Simulation summary

monoclinic hafnium dioxide in P2₁/c, no. 14, C_O-Ca_Hf pair
functional: PBE0
remark: the host may rearrange around C_O–Ca_Hf(+1)
pairing energy for C_O (q = +3) + Ca_Hf (q = -2) → (C_O-Ca_Hf) (q = +1) (isolated defects minus complex): 2.17 eV